AsCl5 in P2_1/c; rVV10; lowest Γ-point phonon frequency excluding acoustic modes (imaginary reported as negative): 27.12 cm⁻¹
U3F12·H2O in Cm; HSE; highest U on-site moment magnitude within atom-centered spheres: 1.70 Bohr magnetons
raspite (PbWO4) in P21/c; r²SCAN; frequency of the most intense IR-active phonon: 567 cm⁻¹; integrated molar absorption coefficient of the strongest IR band: 1151 km/mol; total integrated IR intensity: 6104 km/mol; frequency of the highest polar LO mode: 902 cm⁻¹
Ca5O4(OH)2 in P-3m1; r2SCAN+rVV10; average QTAIM charge of Ca: 1.54 e; average QTAIM charge of O: -1.47 e; average QTAIM charge of H: 0.55 e
NbCo3Ni2 in P4/mmm; PBEsol+DMFT; largest local d moment surviving at long times in the paramagnet: 1.260 Bohr magnetons; max. instantaneous d moment: 1.755 Bohr magnetons; quasiparticle mass enhancement: 2.523
α-Ni2SiO4; r2SCAN+U; NN Si–O separation: 1.62 Å; NN Ni–O separation: 2.04 Å
Ca2Pd3Au in R-3m; r²SCAN; unscreened Drude plasma energy: 4.29 eV; smallest principal Drude plasma energy ħω_p: 3.93 eV; lowest volume plasmon energy Ep: 8.79 eV; LSPR quality factor −ε′/ε″ (λ = 633 nm): 0.48; solar absorptance αs (opaque): 39 %; daylight transmittance of a 10 nm film: 31 %
LuMoO4Cl in P-1; r²SCAN; stiffness matrix element C24: -2.4 GPa; stiffness matrix element C25: 3.4 GPa; stiffness matrix element C26: -17.1 GPa; stiffness matrix element C34: -4.8 GPa; stiffness matrix element C35: 1.9 GPa; stiffness matrix element C36: 12.9 GPa
Ba2MnPd3Sb4 (100) surface in P-4m2, BaPd2Sb2-terminated, with BaMnPdSb2 beneath and, on the other side, BaMnPdSb2-terminated, with BaPd2Sb2 beneath; r2SCAN+rVV10; mean E_surf: 0.90 J/m2; directionally averaged mean tensile surface stress f: 1.2 N/m
C6H17Cl2N3O5Pt in P-1; r2SCAN+rVV10 shifted to the HSE06 gap; n∞: 1.73; electronic dielectric constant: 3.00; 589 nm refractive index: 1.77; optical birefringence (λ → ∞): 0.097; birefringence at a wavelength of 589 nm: 0.108; V-number: 30
PrAsS in Pnma; r2SCAN + spin-orbit coupling (remark: The undoped crystal's own electrons and holes change the coefficient by 10 μV/K or more up to 10¹⁸ per cm³ at 300 K, up to 10¹⁹ at 600 K and up to 10²⁰ at 900 K, and the second set's often at heavier doping and lower temperature too. Those values, of which some even have their sign reversed, hang on the gap, and on giving electrons and holes the same relaxation time. r2SCAN usually makes a gap too narrow. In the DFT code and without spin-orbit coupling, HSE06 gives these bands a gap of 0.05 eV); Seebeck coefficient along a at zero doping and T = 300 K: 58 uV/K; Seebeck coefficient along a at zero doping and T = 600 K: -61 uV/K; Seebeck coefficient along a at zero doping and T = 900 K: -79 uV/K; undoped b-axis Seebeck coefficient at room temperature: -84 uV/K; undoped b-axis Seebeck coefficient at 600 K: -87 uV/K; undoped b-axis Seebeck coefficient at 900 K: -90 uV/K
Li3BO3 in P21/c, electrons; r2SCAN + spin-orbit coupling; S at carrier concentration 1e+18 cm⁻³ and T = 300 K: -452 uV/K; S at carrier concentration 1e+19 cm⁻³ and T = 300 K: -258 uV/K; S at carrier concentration 1e+20 cm⁻³ and T = 300 K: -95 uV/K
Sr2Pd3Ge5 in Ibam; r²SCAN; average QTAIM charge of Sr: 1.39 e; average QTAIM charge of Pd: -0.69 e; average QTAIM charge of Ge: -0.14 e
Ba2Pd6CuSi in C2/m; r²SCAN; heat of formation: -0.54 eV atom⁻¹
Ba2Sr4Sb3F2 in I4/mmm; r2SCAN+rVV10; intensity reflection coefficient at 450 nm: 32 %; intensity reflection coefficient at 550 nm: 28 %; intensity reflection coefficient at 633 nm: 24 %; intensity reflection coefficient at 650 nm: 23 %
Zr3Al in P6_3/mmc; r²SCAN; G: 48.5 GPa; Young's modulus E: 126 GPa; transverse contraction ratio: 0.29; ρ: 5.92 g cm⁻³; bulk modulus under hydrostatic loading: 102 GPa; AU: 0.23; vs experimental value: Zr3Al (L1_2, Pm-3m): Young's modulus = 135 GPa; Zr3Al (Pm-3m): density = 5.971 g/cm³ (X-ray density)
Y3Ag8 in C2/m; r²SCAN; shortest nearest-neighbor distance: 2.954 Å
tetragonal Ruddlesden-Popper Sr3Hf2O7 in I4/mmm, (110) surface, ending in half a plane of O over Sr3Hf2O3, from the bulk band edges; HSE; surface ionization potential (IP): 6.67 eV
SrMn4P2 in Cmmm; r²SCAN; intraband plasma frequency: 2.57 eV; RMS Fermi velocity: 3.41 ×10⁵ m/s; λ × ρ0: 26.5 ×10⁻¹⁶ Ω m²; ħω_p,min: 0.98 eV; max. plasma freq.: 3.18 eV; ρ0λ along the best axis: 17.1 ×10⁻¹⁶ Ω m²
Ag4MnSe4 in I-42m; r²SCAN; Mn magnetic moment: 3.48 Bohr magnetons; Se magnetic moment: -0.10 Bohr magnetons
MgRu2O6 in P321; r²SCAN; heat of formation: -1.48 eV atom⁻¹
tetragonal SnO2(101) deposited on trigonal Mg3Sb2(10-11), lattice match 4; r2SCAN+rVV10; W_sep: 1.32 J/m2; minimum distance across the interface d_min: 1.98 Å; interface dipole potential: 1.16 eV
KLa2Te3 in Immm; r2SCAN+rVV10; ρ: 5.43 g cm⁻³; ΔE vs. competing phases: 33 meV/atom; crystal binding energy relative to isolated atoms: 4.56 eV atom⁻¹; density of states at the Fermi level: 0.44 per eV per atom
Ta5Ga3B in P63/mcm; r²SCAN; average QTAIM charge of Ta: 0.92 e; average QTAIM charge of Ga: -1.01 e; average QTAIM charge of B: -1.56 e
TiW3S7Se in P3m1; LDA (remark: doubtful: it includes the strain energy of another functional's geometry); heat of formation: -1.10 eV atom⁻¹
cubic YH2(110) deposited on orthorhombic InGaN2(100) [wurtzite (11-20)]; r2SCAN+rVV10 (remark: this method failed a lab check: work of separation); W_sep: 1.57 J/m2
BeSiP2 (001) surface in I-42d, terminated by half a plane of P, with BeSi beneath, from the bulk band edges; r²SCAN; CBM depth below vacuum: 4.58 eV
Na2YPuO4 in P2/m; r2SCAN+U; electron occupation of the 4d subshell per yttrium atom: 1.2; barycentre of the filled part of the Y 4d band referenced to the valence band edge Ev: -4.46 eV; electron occupation of the 6d subshell per plutonium atom: 1.3; barycentre of the filled part of the Pu 6d band referenced to the valence band edge Ev: -4.59 eV; electron occupation of the 5f subshell per plutonium atom: 5.3; barycentre of the filled part of the Pu 5f band referenced to the valence band edge Ev: -0.74 eV
Sc3Rh2Ag in P4/mmm, (110) surface, 6.8 Å film; BEEF-vdW; density of states within about 0.2 eV of the Fermi energy: 0.717 states/eV per atom
Ti3Pd2Cu2As4 in Pm; HSE; calculated band-gap energy: 0.00 eV
La3Co2Ga9 in Immm; r²SCAN; average QTAIM charge of La: 1.36 e; average QTAIM charge of Co: -0.26 e; average QTAIM charge of Ga: -0.39 e
Sc3Ru4Ga in P4/mmm; r²SCAN; maximum ρλ over the transport axes: 9.64 ×10⁻¹⁶ Ω m²